DFT results

PET-MAD-S 1.6 (machine-learned potential) run on CdZnSeTe [P4/nmm] finished: volume of the unit cell (8 atoms) = 186.7 Å³
SG4 run on MgTiTa [P4/nmm] finished: volume of the unit cell = 113.5 Å³, number of atoms in the cell = 6
hybrid DFT (HSE06) run on Ba2SrMgO [P4/mmm] finished: volume of the unit cell (5 atoms) = 167.9 Å³
PET-OMat-S (machine-learned potential) run on ordered Al1.5Ga0.5O3 [R3] finished: volume of the unit cell (hexagonal axes, 30 atoms) = 272.2 Å³
DFT (PBEsol) run on Pd3Cu2Sb [P2/m] finished: volume of the unit cell = 87.03 Å³, number of formula units Z = 1
HSE06+D3 run on CaTiSiO5 [C2/c] finished: volume of the unit cell (Z = 4) = 358.4 Å³
hybrid DFT (HSE06) run on MgCdS2 [P-4m2] finished: volume of the unit cell = 192.3 Å³, number of formula units Z = 2
DFT (PBEsol) run on ZnTiTeO6 [P312] finished: volume of the unit cell (9 atoms) = 100.0 Å³, volume per atom = 11.11 Å³